Computed values

* Sr<sub>2</sub>HfZrO<sub>6</sub> (P4/mmm): PBE cell volume V 144.1 Å³, number of atoms in the cell 10
* LaPdZn<sub>2</sub>Al (Imm2): HSE06 volume of the conventional unit cell 201.2 Å³, number of atoms in the cell 10
* Sr<sub>5</sub>PdZn<sub>4</sub> (P-1): r²SCAN volume of the unit cell 609.4 Å³, number of atoms in the cell 20, volume per atom 30.47 Å³
* BeCd<sub>4</sub>Se<sub>2</sub>Te<sub>3</sub> (Cm): r²SCAN cell volume V (Z = 2) 596.1 Å³